DFT results

Formula & Space group & Functional & Result \\
\hline
manganese silicon telluride (Mn$_{3}$Si$_{2}$Te$_{6}$) & P-31c, no. 163 & r2SCAN+rVV10 & electron density-of-states effective mass 0.44 m_0; effective density of states in the conduction band at 300 K 7.3e+18 cm⁻³; separation between the lowest conduction band and the next one of the same spin 0.17 eV; energy of the opposite-spin conduction band minimum above the CBM 0.65 eV; effective mass of holes 0.72 m_0; hole density-of-states effective mass 0.96 m_0 \\
KTiI3 & P1 & r2SCAN+U+rVV10 & electron density-of-states effective mass 9.9 m_0; effective density of states in the conduction band at 300 K 7.8e+20 cm⁻³; separation between the lowest conduction band and the next one of the same spin 0.26 eV; energy of the opposite-spin conduction band minimum above the CBM 0.00 eV; hole density-of-states effective mass 9.7 m_0; VB effective density of states at 300 K 7.6e+20 cm⁻³ \\
Ac$_{6}$MoO$_{12}$ & R-3, no. 148 & r2SCAN & electron density-of-states effective mass 12 m_0; effective density of states in the conduction band at 300 K 9.8e+20 cm⁻³; E$_{CB2}$ − E$_{CB1}$ 0.05 eV; effective mass of holes 5.9 m_0; hole density-of-states effective mass 14 m_0; VB effective density of states at 300 K 1.3e+21 cm⁻³ \\
CaMg2MoN4 & Pmn21 & r2SCAN & electron density-of-states effective mass 6.0 m_0; effective density of states in the conduction band at 300 K 3.7e+20 cm⁻³; E$_{CB2}$ − E$_{CB1}$ 0.00 eV; effective mass of holes 3.6 m_0; hole density-of-states effective mass 5.7 m_0; VB effective density of states at 300 K 3.4e+20 cm⁻³ \\
ScSbO$_{4}$ & I4$_{1}$md, no. 109 & r2SCAN & electron density-of-states effective mass 0.37 m_0; effective density of states in the conduction band at 300 K 5.7e+18 cm⁻³; E$_{CB2}$ − E$_{CB1}$ 1.73 eV; effective mass of holes 1.9 m_0; hole density-of-states effective mass 1.8 m_0; VB effective density of states at 300 K 6.3e+19 cm⁻³ \\
C$_{17}$H$_{12}$N$_{2}$O$_{3}$ & Cc, no. 9 & r2SCAN+rVV10 & electron density-of-states effective mass 1.7 m_0; effective density of states in the conduction band at 300 K 5.5e+19 cm⁻³; E$_{CB2}$ − E$_{CB1}$ 0.24 eV; effective mass of holes 16 m_0; hole density-of-states effective mass 12 m_0; VB effective density of states at 300 K 1.1e+21 cm⁻³ \\
CaBi2Ta2O9 & Cmc21 & r2SCAN & electron density-of-states effective mass 1.5 m_0; effective density of states in the conduction band at 300 K 4.7e+19 cm⁻³; E$_{CB2}$ − E$_{CB1}$ 0.03 eV; effective mass of holes 5.2 m_0; hole density-of-states effective mass 11 m_0; VB effective density of states at 300 K 9.2e+20 cm⁻³ \\
AgK2RbO & No. 123 & r2SCAN+rVV10 & electron density-of-states effective mass 0.44 m_0; effective density of states in the conduction band at 300 K 7.4e+18 cm⁻³; E$_{CB2}$ − E$_{CB1}$ 2.01 eV; effective mass of holes 1.7 m_0; hole density-of-states effective mass 4.3 m_0; VB effective density of states at 300 K 2.3e+20 cm⁻³ \\
germania (GeO$_{2}$) & C2/m, no. 12 & r2SCAN & electron density-of-states effective mass 0.30 m_0; effective density of states in the conduction band at 300 K 4.1e+18 cm⁻³; E$_{CB2}$ − E$_{CB1}$ 2.83 eV; effective mass of holes 2.9 m_0; hole density-of-states effective mass 4.2 m_0; VB effective density of states at 300 K 2.1e+20 cm⁻³ \\
Na$_{3}$Ba$_{3}$Sb$_{2}$As & P-62m, no. 189 & r2SCAN+rVV10 & electron density-of-states effective mass 0.34 m_0; effective density of states in the conduction band at 300 K 4.9e+18 cm⁻³; E$_{CB2}$ − E$_{CB1}$ 0.35 eV; effective mass of holes 0.36 m_0; hole density-of-states effective mass 0.50 m_0; VB effective density of states at 300 K 8.8e+18 cm⁻³ \\
FeInF$_{3}$ & I4/mcm, no. 140 & r2SCAN+U & electron density-of-states effective mass 0.50 m_0; effective density of states in the conduction band at 300 K 8.7e+18 cm⁻³; separation between the lowest conduction band and the next one of the same spin 1.23 eV; hole density-of-states effective mass 29 m_0; VB effective density of states at 300 K 4e+21 cm⁻³; energy offset ΔE to the next same-spin valence band 0.67 eV \\
Be2(BO3)Cl & R-3c & r2SCAN & electron density-of-states effective mass 0.51 m_0; effective density of states in the conduction band at 300 K 9.2e+18 cm⁻³; E$_{CB2}$ − E$_{CB1}$ 0.44 eV; effective mass of holes 3.2 m_0; hole density-of-states effective mass 6.0 m_0; VB effective density of states at 300 K 3.7e+20 cm⁻³ \\
TlFe(SeO$_{4}$)$_{2}$ & R-3, no. 148 & r2SCAN+U & electron density-of-states effective mass 13 m_0; effective density of states in the conduction band at 300 K 1.1e+21 cm⁻³; separation between the lowest conduction band and the next one of the same spin 0.01 eV; effective mass of holes 6.8 m_0; hole density-of-states effective mass 16 m_0; VB effective density of states at 300 K 1.5e+21 cm⁻³ \\
LiBiCoF$_{6}$ & P-31c, no. 163 & r2SCAN+U & electron density-of-states effective mass 28 m_0; effective density of states in the conduction band at 300 K 3.7e+21 cm⁻³; separation between the lowest conduction band and the next one of the same spin 0.00 eV; effective mass of holes 13 m_0; hole density-of-states effective mass 12 m_0; VB effective density of states at 300 K 1.1e+21 cm⁻³ \\
PdGaRhO$_{6}$ & P4$_{2}$nm, no. 102 & r2SCAN & electron density-of-states effective mass 9.2 m_0; effective density of states in the conduction band at 300 K 7e+20 cm⁻³; separation between the lowest conduction band and the next one of the same spin 0.00 eV; effective mass of holes 4.2 m_0; hole density-of-states effective mass 5.6 m_0; VB effective density of states at 300 K 3.4e+20 cm⁻³ \\
NaCr$_{3}$V$_{2}$Se$_{8}$ & C2/m, no. 12 & r2SCAN & electron density-of-states effective mass 0.78 m_0; effective density of states in the conduction band at 300 K 1.7e+19 cm⁻³; separation between the lowest conduction band and the next one of the same spin 0.20 eV; energy of the opposite-spin conduction band minimum above the CBM 0.62 eV; effective mass of holes 1.7 m_0; hole density-of-states effective mass 2.6 m_0 \\
BaLaCl$_{5}$ & C2/c, no. 15 & r2SCAN+rVV10 & electron density-of-states effective mass 29 m_0; effective density of states in the conduction band at 300 K 3.9e+21 cm⁻³; E$_{CB2}$ − E$_{CB1}$ 0.00 eV; effective mass of holes 1.7 m_0; hole density-of-states effective mass 1.7 m_0; VB effective density of states at 300 K 5.6e+19 cm⁻³ \\
CaAlCl$_{5}$ & C2/c, no. 15 & r2SCAN+rVV10 & electron density-of-states effective mass 0.52 m_0; effective density of states in the conduction band at 300 K 9.4e+18 cm⁻³; E$_{CB2}$ − E$_{CB1}$ 0.65 eV; effective mass of holes 10 m_0; hole density-of-states effective mass 12 m_0; VB effective density of states at 300 K 1.1e+21 cm⁻³ \\
CsKPtF$_{6}$ & P-31c, no. 163 & r2SCAN & electron density-of-states effective mass 30 m_0; effective density of states in the conduction band at 300 K 4.1e+21 cm⁻³; E$_{CB2}$ − E$_{CB1}$ 0.00 eV; hole density-of-states effective mass 49 m_0; VB effective density of states at 300 K 8.5e+21 cm⁻³; VB1–VB2 splitting 0.00 eV \\
C$_{12}$H$_{6}$O$_{2}$S$_{2}$ & P2$_{1}$/c, no. 14 & r2SCAN+rVV10 & electron density-of-states effective mass 12 m_0; effective density of states in the conduction band at 300 K 1e+21 cm⁻³; E$_{CB2}$ − E$_{CB1}$ 0.00 eV; effective mass of holes 2.8 m_0; hole density-of-states effective mass 5.0 m_0; VB effective density of states at 300 K 2.8e+20 cm⁻³ \\
La3ONTe2 & Pnma & r2SCAN+rVV10 & electron density-of-states effective mass 3.6 m_0; effective density of states in the conduction band at 300 K 1.7e+20 cm⁻³; E$_{CB2}$ − E$_{CB1}$ 0.00 eV; effective mass of holes 0.82 m_0; hole density-of-states effective mass 2.4 m_0; VB effective density of states at 300 K 9.2e+19 cm⁻³ \\
KSrInAs$_{2}$ & C2/m, no. 12 & r2SCAN+rVV10 & electron density-of-states effective mass 0.14 m_0; effective density of states in the conduction band at 300 K 1.3e+18 cm⁻³; E$_{CB2}$ − E$_{CB1}$ 0.47 eV; effective mass of holes 0.58 m_0; hole density-of-states effective mass 2.2 m_0; VB effective density of states at 300 K 8e+19 cm⁻³ \\
cotunnite-type PbBr2 & Pnma & r2SCAN+rVV10 & electron density-of-states effective mass 2.0 m_0; effective density of states in the conduction band at 300 K 7.3e+19 cm⁻³; E$_{CB2}$ − E$_{CB1}$ 0.00 eV; effective mass of holes 1.9 m_0; hole density-of-states effective mass 7.7 m_0; VB effective density of states at 300 K 5.3e+20 cm⁻³ \\
Na$_{3}$MoBr$_{7}$ & Cm, no. 8 & r2SCAN+U+rVV10 & electron density-of-states effective mass 6.1 m_0; effective density of states in the conduction band at 300 K 3.7e+20 cm⁻³; separation between the lowest conduction band and the next one of the same spin 1.45 eV; effective mass of holes 18 m_0; hole density-of-states effective mass 13 m_0; VB effective density of states at 300 K 1.1e+21 cm⁻³ \\
Sr10Mg2Fe3Mo5O30 & P-1 & r2SCAN+U & electron density-of-states effective mass 5.3 m_0; effective density of states in the conduction band at 300 K 3e+20 cm⁻³; separation between the lowest conduction band and the next one of the same spin 0.14 eV; effective mass of holes 38 m_0; hole density-of-states effective mass 10 m_0; VB effective density of states at 300 K 7.9e+20 cm⁻³ \\
Fr$_{2}$In$_{2}$As$_{2}$O & C2/m, no. 12 & r2SCAN+rVV10 & electron density-of-states effective mass 0.16 m_0; effective density of states in the conduction band at 300 K 1.6e+18 cm⁻³; E$_{CB2}$ − E$_{CB1}$ 0.75 eV; effective mass of holes 1.9 m_0; hole density-of-states effective mass 4.5 m_0; VB effective density of states at 300 K 2.4e+20 cm⁻³ \\
Dy$_{2}$Te$_{4}$O$_{11}$ & C2/c, no. 15 & r2SCAN & electron density-of-states effective mass 4.3 m_0; effective density of states in the conduction band at 300 K 2.2e+20 cm⁻³; E$_{CB2}$ − E$_{CB1}$ 0.00 eV; effective mass of holes 2.3 m_0; hole density-of-states effective mass 2.6 m_0; VB effective density of states at 300 K 1.1e+20 cm⁻³ \\
Cs2Mg3F8 & C2/m & r2SCAN & electron density-of-states effective mass 0.56 m_0; effective density of states in the conduction band at 300 K 1.1e+19 cm⁻³; E$_{CB2}$ − E$_{CB1}$ 1.07 eV; effective mass of holes 9.8 m_0; hole density-of-states effective mass 9.2 m_0; VB effective density of states at 300 K 7e+20 cm⁻³ \\
C$_{5}$H$_{6}$N$_{4}$O & P2$_{1}$/c, no. 14 & r2SCAN+rVV10 & electron density-of-states effective mass 4.0 m_0; effective density of states in the conduction band at 300 K 2e+20 cm⁻³; E$_{CB2}$ − E$_{CB1}$ 0.00 eV; effective mass of holes 9.5 m_0; hole density-of-states effective mass 13 m_0; VB effective density of states at 300 K 1.1e+21 cm⁻³ \\
Li4PbPtO6 & C2 & r2SCAN & electron density-of-states effective mass 0.78 m_0; effective density of states in the conduction band at 300 K 1.7e+19 cm⁻³; E$_{CB2}$ − E$_{CB1}$ 1.19 eV; effective mass of holes 3.0 m_0; hole density-of-states effective mass 6.8 m_0; VB effective density of states at 300 K 4.4e+20 cm⁻³ \\
K$_{2}$LiPS$_{4}$ & Fddd, no. 70 & r2SCAN+rVV10 & electron density-of-states effective mass 2.5 m_0; effective density of states in the conduction band at 300 K 9.8e+19 cm⁻³; E$_{CB2}$ − E$_{CB1}$ 0.28 eV; effective mass of holes 1.6 m_0; hole density-of-states effective mass 2.7 m_0; VB effective density of states at 300 K 1.1e+20 cm⁻³ \\
K$_{2}$CaMnBr$_{6}$ & R-3, no. 148 & r2SCAN+U+rVV10 & electron density-of-states effective mass 5.4 m_0; effective density of states in the conduction band at 300 K 3.1e+20 cm⁻³; separation between the lowest conduction band and the next one of the same spin 0.02 eV; effective mass of holes 13 m_0; hole density-of-states effective mass 15 m_0; VB effective density of states at 300 K 1.4e+21 cm⁻³ \\